Calculated properties

orthorhombic Ti<sub>13</sub>Si<sub>3</sub> [Pmm2, orthorhombic] by r²SCAN -> average Ti Bader charge 0.45 e, average Si Bader charge -1.97 e
cubic Co<sub>3</sub>SnN [Fd-3m, cubic] by r²SCAN -> intraband plasma frequency 1.64 eV, RMS Fermi velocity 1.77 ×10⁵ m/s, λ × ρ<sub>0</sub> 43.0 ×10⁻¹⁶ Ω m²